Simulation summary

Within DFT-HSE06, a LaPdSn2(100) slab [Cmcm] (4.5 Å film) is found to have a density of states within about 0.2 eV of the Fermi level of 0.487 states/eV per atom.

Within DFT-r2SCAN, Y2Rh3Si [R-3m] is found to have a density of states within about 0.2 eV of the Fermi level of 0.481 states/eV per atom, a Drude plasma energy (mean over directions) of 4.444 eV, a Drude plasma energy (in the basal plane) of 3.570 eV, a Drude plasma energy (along c) of 5.811 eV, a resistivity times mean free path, ρλ (mean over directions) of 13.36 10⁻¹⁶ Ω m² and a resistivity times mean free path, ρλ (in the basal plane) of 19.36 10⁻¹⁶ Ω m².